Calculated properties

Within r2SCAN+U, SrMnF4 (Cmcm) is found to have a maximum spin moment within an atomic sphere of 4.15 μ_B. tetragonal sodium cobalt pyrophosphate was studied in r2SCAN+U, where its maximum spin moment within an atomic sphere equals 2.52 μ_B and its ΔE (lowest non-altermagnetic order minus lowest altermagnetic order) equals -0.3 meV per magnetic atom. Within r2SCAN+rVV10, vacancy-ordered double perovskite Cs2TcCl6 (Fm-3m) is found to have a maximum spin moment within an atomic sphere of 2.07 μ_B. Within r2SCAN, Cr2Zn2Al7 (C2/m) is found to have a maximum spin moment within an atomic sphere of 2.17 μ_B. VFeIr6 (P4/mmm) was studied in r2SCAN, where its maximum spin moment within an atomic sphere equals 3.29 μ_B. Within r2SCAN, KNa3TcO5 (C2/m) is found to have a maximum spin moment within an atomic sphere of 0.44 μ_B. CrPO2 (P2/c) was studied in r2SCAN+U, where its maximum spin moment within an atomic sphere equals 2.39 μ_B. ZrTiCo (Imma) was studied in r2SCAN, where its maximum spin moment within an atomic sphere equals 0.45 μ_B. Li3Fe2(PO4)2F2 (P-1) was studied in r2SCAN+U, where its maximum spin moment within an atomic sphere equals 4.04 μ_B. FeNiP4 (P2/m) was studied in r2SCAN, where its maximum spin moment within an atomic sphere equals 0.79 μ_B. Within r2SCAN, CrPd5 (P-62m) is found to have a maximum spin moment within an atomic sphere of 3.31 μ_B. Within r2SCAN, RuOF2 (P2_1/c) is found to have a maximum spin moment within an atomic sphere of 0.69 μ_B and a ΔE (lowest non-altermagnetic order minus lowest altermagnetic order) of -105 meV per magnetic atom.